Computed values

Task: estimate the r2SCAN meta-GGA result for Ba4InSn3 [Pmm2].
Answer: DOS at EF 0.41 per eV per atom

Q: What does r2SCAN meta-GGA give for Mg2NiRh [P4/mmm]?
A: The DOS at EF is 0.39 per eV per atom.

Task: estimate the r2SCAN meta-GGA result for NiRhIr2 [C2/m].
Answer: DOS at EF 1.00 per eV per atom

Q: What does r2SCAN meta-GGA give for CePd2Si [Pnma]?
A: The DOS at EF is 0.63 per eV per atom.

Task: estimate the r2SCAN meta-GGA result for LaNi6Cu6 [Immm].
Answer: DOS at EF 0.58 per eV per atom

Task: estimate the r2SCAN meta-GGA result for Mn2Zn5 [C2/c].
Answer: DOS at EF 0.39 per eV per atom

Q: What does r2SCAN meta-GGA give for YVB4 [P6/mmm]?
A: The DOS at EF is 0.21 per eV per atom.

Task: estimate the r2SCAN+rVV10 result for BaAg2BiP [P4/nmm].
Answer: DOS at EF 0.24 per eV per atom

Task: estimate the r2SCAN+rVV10 result for Ba2LaSe3 [P-3m1].
Answer: DOS at EF 0.31 per eV per atom

Q: What does r2SCAN meta-GGA give for Sc5Zr2 [C2/c]?
A: The DOS at EF is 0.95 per eV per atom.

Task: estimate the r2SCAN meta-GGA result for Ti6AuGa [Pm-3].
Answer: DOS at EF 1.00 per eV per atom

Task: estimate the r2SCAN meta-GGA result for VCrC [P3m1].
Answer: DOS at EF 0.54 per eV per atom

Q: What does r2SCAN meta-GGA give for LaY3Co [C2/m]?
A: The DOS at EF is 0.82 per eV per atom.

Task: estimate the r2SCAN meta-GGA result for MoNi3Pt [P-1].
Answer: DOS at EF 1.08 per eV per atom

Task: estimate the r2SCAN meta-GGA result for Ca5Pt2Au [I4/mcm].
Answer: DOS at EF 0.58 per eV per atom

Q: What does r2SCAN+rVV10 give for La6Sn2AsTe3 [C2/m]?
A: The DOS at EF is 0.24 per eV per atom.